MgY4Te5 (space group I4/m); r²SCAN+rVV10; daylight through a 10 nm film 77 %; width of hyperbolic range 0.00 eV; mean interband ε2 from 800 to 2500 nm 17
Al2Cu4Ca3 (space group C2/m); r2SCAN meta-GGA; daylight through a 10 nm film 38 %; width of hyperbolic range 0.00 eV; mean interband ε2 from 800 to 2500 nm 38
Zr2HfSc3N6 (space group C2/m); r2SCAN meta-GGA; daylight through a 10 nm film 90 %; width of hyperbolic range 0.00 eV; mean interband ε2 from 800 to 2500 nm 2.4
InAg2Ca2 (space group Immm); r2SCAN meta-GGA; daylight through a 10 nm film 42 %; width of hyperbolic range 0.00 eV; mean interband ε2 from 800 to 2500 nm 46
CaAg3 (space group Pmmn); r2SCAN meta-GGA; daylight through a 10 nm film 49 %; width of hyperbolic range 0.00 eV; mean interband ε2 from 800 to 2500 nm 33
SnNa2Br5 (space group Cmcm); r²SCAN+rVV10; daylight through a 10 nm film 88 %; width of hyperbolic range 0.56 eV; mean interband ε2 from 800 to 2500 nm 0.14